First-principles data

hexagonal AlInO₃ [P6₃/mmc, #194] | HSEsol | total magnetic moment per formula unit: 0.00 μB
spinel magnesium scandium selenide [Fd-3m, #227] | DFT (r2SCAN) | total magnetic moment: 0.00 μB/formula unit